Simulation summary

r²SCAN predicts that Pt₄Pd₄Rh (I4/mmm, #139) has an unscreened Drude plasma energy of 6.31 eV, a minimum Drude plasma frequency over polarization directions of 6.20 eV, a localised surface plasmon Q factor (−ε1/ε2) for 633 nm light of 0.98, a solar-weighted absorptance of an optically thick sample of 22 %, a daylight transmittance of a 10 nm film of 18 % and a hyperbolic bandwidth of 0.00 eV.

r²SCAN gives CaF₂ (I4/mmm, #139) a density of 3.67 g cm⁻³, a decomposition energy (negative if stable) of 381 meV atom⁻¹ and a cohesive energy Ec of 5.14 eV/atom. In the lab, CaF2 (Fm-3m) shows a cohesive energy of 370 kcal/mol. In the lab, CaF2 (fluorite, Fm-3m) shows a density of 3.2 g/cm³.

r2SCAN+rVV10 gives NiBi2 (C2/m) an average frequency weighted by the Ni partial VDOS of 154 cm^-1 and an average frequency weighted by the Bi partial VDOS of 72 cm^-1.

r2SCAN+rVV10 predicts that AgIrBa₂N (P4/mmm, #123) has a mean Bader atomic volume of barium of 26.1 Å³, a mean Bader atomic volume of iridium of 27.9 Å³, a mean Bader atomic volume of silver of 32.3 Å³ and a mean Bader atomic volume of nitrogen of 12.2 Å³.

r²SCAN predicts that ZrScY₂N₄ (P2/m, #10) has a Zr quadrupolar coupling constant CQ (absolute value) of 6.67 MHz and a highest Zr NQR frequency of 1.77 MHz.

r²SCAN predicts that ZnAl₂Se₄O₁₂ (Pc, #7) has a C11 of 124 GPa, a C12 of 50.9 GPa, a C13 of 43.7 GPa, a C22 of 109 GPa, a C23 of 51.0 GPa and a C33 of 99.4 GPa.

r2SCAN+rVV10 gives Sr₃Sn₂O₇(100) on top of SrS₂(112) an ideal work of separation of 0.76 J m⁻², a shortest nearest-neighbor distance across the interface of 2.46 Å and a dipole potential step across the interface of -1.50 eV.

r2SCAN-L predicts that magnesiocoulsonite (V₂MgO₄) (+3% (001) biaxial strain) (remark: not the ground state) has a magnetic moment per atom of 0.57 Bohr magnetons per atom.

r²SCAN predicts that Nb₂La₂BaO₉ (I4/mmm, #139) (uniaxial [100] strain of -0.5%) has an average electron effective mass of 0.45 m_e.

PBEsol+U predicts that copper replacing zinc in ZnSiO₃ (Ibam, #72) (1 of 8 replaced) (remark: doubtful) has a theoretical largest Eg near the Fermi energy of 2.317 eV.

r²SCAN predicts that AlSc₃C₄ (Immm, #71) has a V/N of 11.6 A^3/atom.

MS-B86bl predicts that MnNiZn6 (Fm-3m) (remark: not the ground state) has a magnetic moment per atom of 0.32 Bohr magnetons per atom.

HSE06 + SOC predicts that electrons in KBaPO4 (Pnma) has a maximum S²σ/τ at 300 K of 2.9 ×10¹⁰ W/(m K² s), a maximum S²σ/τ at 600 K of 7.9 ×10¹⁰ W/(m K² s) and a maximum S²σ/τ at 900 K of 14 ×10¹⁰ W/(m K² s).

r2SCAN+rVV10 gives 1T-CoSe₂ a DOS at EF of 0.55 per eV per atom.

r²SCAN gives Cu₂Pd₂V (C2/m, #12) a mean Bader atomic volume of vanadium of 10.0 Å³, a mean Bader atomic volume of palladium of 16.3 Å³ and a mean Bader atomic volume of copper of 12.0 Å³.

r²SCAN predicts that Zn₅AuRh₄ (P4/mmm, #123) has a hyperbolic bandwidth of 0.00 eV and a mean interband ε″ (800–2500 nm) of 25.

r2SCAN+rVV10 predicts that Zr₃GeO₈(001) on top of PtS(101) has an ideal work of separation of 0.76 J m⁻², a shortest nearest-neighbor distance across the interface of 2.21 Å and a dipole potential step across the interface of -0.45 eV.

r²SCAN gives CdIrNaH₆ (F4̄3m, #216) an electric field gradient Vzz at Na of 0.00 ×10²¹ V/m², an electric field gradient Vzz at Ir of 0.00 ×10²¹ V/m², an electric field gradient Vzz at Cd of 0.00 ×10²¹ V/m², an electric field gradient Vzz at H of 1.21 ×10²¹ V/m², a H quadrupolar asymmetry parameter ηQ of 0.01 and a H quadrupolar coupling constant CQ (absolute value) of 0.084 MHz.

r2SCAN with HSE06 band edges predicts that zinc replacing scandium in ScF₃ (Pm3̄m, #221) has a number of unpaired electrons in the +2 charge state of 1, a number of unpaired electrons in the +1 charge state of 0.00, a number of unpaired electrons in the 0 charge state of 1 and a number of unpaired electrons in the -1 charge state of 0.00.

r2SCAN+rVV10 predicts that CoK₂S₂ (Ibam, #72) (T = 300 K) has a median phonon MFP for thermal transport of 15 nm, a median speed of heat-carrying phonons of 2.1 km s⁻¹ and a median lifetime of heat-carrying phonons of 5.4 ps.

r²SCAN predicts that a small electron polaron in ZrMgN₂ (R3̄m, #166) (remark: no self-trapped carrier was found) has a polaron self-trapping energy of 0.00 eV.

r²SCAN gives Zr₃N (R3̄c, #167) an average DOS within approximately ±0.2 eV of the Fermi level of 0.758 states/eV per atom.

r²SCAN predicts that NiSb/ZnS(001) has a γ_int of 1.13 J m⁻².

r²SCAN gives the (111) surface of GaV₆Si (Pm3̄, #200) (top layer half a plane of Si, then 3 V) an azimuthally averaged tensile surface stress of 0.5 N/m.